Crystal & Space group & Case & Theory & Result \\
\hline
orthorhombic Na$_{2}$HfSe$_{3}$ & Fddd & - & r2SCAN+rVV10 & crystallographic density D$_{x}$ 5.53 g/cm^3; energy above the convex hull of competing phases 5 meV per atom; cohesive energy E$_{c}$ 4.37 eV atom⁻¹ \\
rhombohedral Lu$_{2}$PI & R$\bar{3}$m & - & DFT (r2SCAN) & net spin moment 0.00 μB/atom \\
ScAlN2 & P4/mmm & - & PET-OMAD-S (machine-learned potential) & average volume per atom 9.9 A^3/atom \\
MgW & Cmmm & (100) surface, 11.8 Å film & DFT (PBEsol) & electron work function 3.67 eV \\
Sr in 10 nm of Ga20In16N36 & - & - & VASP (HSE06 on PBE+U geometries) & defect energy level relative to the valence band maximum 0.7863 eV; E$_{b}$ (electron capture) 0.156 eV; common logarithm of the Shockley–Read–Hall recombination lifetime -7.98 s; IQE (1000 A/cm²) 38.7 % \\
triclinic BaV$_{3}$S$_{6}$ & P$\bar{1}$ & - & DFT (r2SCAN) & crystallographic density D$_{x}$ 3.46 g/cm^3; energy above the convex hull of competing phases 25 meV per atom; cohesive energy E$_{c}$ 4.81 eV atom⁻¹ \\
trigonal SrRhIO$_{6}$ & P312 & - & DFT (r2SCAN) & high-frequency dielectric constant 4.40 \\
cubic LiSr$_{2}$NiH$_{6}$ & Fm$\bar{3}$m & - & DFT (r2SCAN) & net spin moment 0.00 μB/atom \\
tetragonal Li$_{2}$AgSi$_{2}$ & I4$_{1}$/amd & - & DFT (PBEsol) & logarithmically averaged phonon energy ħω_log 20.2 meV; λ$_{ep}$⟨(ħω)²⟩ 240 meV² \\
hexagonal molybdenum monophosphide & P$\bar{6}$m2 & -1% uniaxial strain along [11-20] & PET-OMAD-S (machine-learned potential) & lowest q = 0 optical phonon frequency ν$_{opt}$ (minus sign if imaginary) 400.3 cm-1 \\
tetragonal NbMo$_{2}$ & I4/mmm & - & DFT (PBE) & lowest q = 0 optical phonon frequency ν$_{opt}$ (minus sign if imaginary) 188.4 cm-1 \\
orthorhombic BaZr$_{2}$SnS$_{6}$ & Pmn2$_{1}$ & - & DFT (r2SCAN) & heat of formation -1.67 eV atom⁻¹ \\